NbCr3Al2C2 (P3m1) by DFT-r2SCAN -> unit-cell volume (Z = 1) 94.75 Å³
intermetallic NaAu (Fm-3m) by DFT-HSE06 -> unit-cell volume (8 atoms) 220.3 Å³
half-Heusler HfIrAs (F-43m) by DFT-r2SCAN -> unit-cell volume 226.0 Å³, number of formula units Z 4, volume per atom 18.84 Å³
RbCdCrF6 (rubidium cadmium chromium fluoride) (Imma) by PBE+U -> unit-cell volume 628.2 Å³, number of formula units Z 4, volume per atom 17.45 Å³
intermetallic Mg17CuAl11 (Cm) by DFT-r2SCAN -> unit-cell volume 1125 Å³, number of atoms in the cell 58
intermetallic CsRbCdPb (Ama2) by DFT-HSE06 -> unit-cell volume (16 atoms) 747.1 Å³
KHg4 (I4/mmm) by DFT-PBE -> unit-cell volume 334.3 Å³, number of atoms in the cell 10
Y2TaNbO8 (Immm) by AM05 -> unit-cell volume 316.1 Å³, number of formula units Z 2
YLuV2O8 (yttrium lutetium vanadium oxide) (I-4) by DFT-PBEsol -> unit-cell volume 273.7 Å³, number of atoms in the cell 24, volume per atom 11.40 Å³
NaMnSb (P4/nmm) by DFT-PBE -> unit-cell volume (6 atoms) 144.5 Å³, volume per atom 24.09 Å³
Ba2DyWO6 (barium dysprosium tungsten oxide) (C2/m) by r2SCAN+U -> unit-cell volume 298.8 Å³, number of formula units Z 2, volume per atom 14.94 Å³
HfCuGeAs (P4/nmm) by DFT-r2SCAN -> unit-cell volume 130.8 Å³, number of atoms in the cell 8
Sc2SnSe4 (scandium tin selenide) (Pnma) by r2SCAN+rVV10 -> unit-cell volume (Z = 4) 677.9 Å³, volume per atom 24.21 Å³
rock-salt AgI by AFQMC -> unit-cell volume 224.6 Å³, number of formula units Z 4
SrAg2Zn (R-3m) by DFT-HSE06 -> unit-cell volume (hexagonal axes, Z = 3) 301.7 Å³
Ga5N2As3 (R3m) by DFT-PBEsol -> unit-cell volume (hexagonal axes, Z = 3) 536.6 Å³, volume per atom 17.89 Å³
CuZn23O24 (copper zinc oxide) (C2/m) by r2SCANh -> unit-cell volume 924.5 Å³, number of formula units Z 2
WMoS6 (P4mm) by DFT-r2SCAN -> unit-cell volume 240.4 Å³, number of formula units Z 1, volume per atom 30.05 Å³
V4Mo5 (C2/m) by DFT-r2SCAN -> unit-cell volume 260.8 Å³, number of atoms in the cell 18
NbReS2Te2 (Pmn21) by rev-vdW-DF2 -> unit-cell volume (Z = 2) 265.9 Å³
L12 PtNi3 (Pm-3m) by MEAM (force field) -> unit-cell volume (4 atoms) 47.83 Å³, volume per atom 11.96 Å³
Mg3PtSi3Ge2 (P-62m) by DFT-PBEsol -> unit-cell volume (9 atoms) 153.0 Å³
Ti2NbH2 (titanium niobium hydride) (I4/mmm) by r2SCAN+D3 -> unit-cell volume (Z = 2) 109.9 Å³
intermetallic Co6Ni5 (P-1) by DFT-r2SCAN -> unit-cell volume 116.8 Å³, number of atoms in the cell 11
intermetallic Sr2Pd3CdBi4 (P-4m2) by DFT-PBEsol -> unit-cell volume 259.1 Å³, number of atoms in the cell 10
PtTeICl (P21/m) by r2SCAN+rVV10 -> unit-cell volume 207.6 Å³, number of formula units Z 2
Cd3ZnSe4 (P-43m) by PET-MAD-S 1.6 (machine-learned potential) -> unit-cell volume 217.3 Å³, number of atoms in the cell 8, volume per atom 27.16 Å³
intermetallic Zr2InAl (I4/mmm) by PET-OMat-S (machine-learned potential) -> unit-cell volume 166.2 Å³, number of formula units Z 2, volume per atom 20.77 Å³
BaAl2SiO6 (P1) by DFT-r2SCAN -> unit-cell volume (10 atoms) 135.0 Å³
intermetallic LiYSn (P63mc) by DFT-PBE -> unit-cell volume (6 atoms) 139.9 Å³, volume per atom 23.31 Å³
Ga2BN2P (Imm2) by r2SCAN+rVV10 -> unit-cell volume (12 atoms) 138.8 Å³
intermetallic Hf5MoRu4 (P4/mmm) by DFT-HSE06 -> unit-cell volume (10 atoms) 171.0 Å³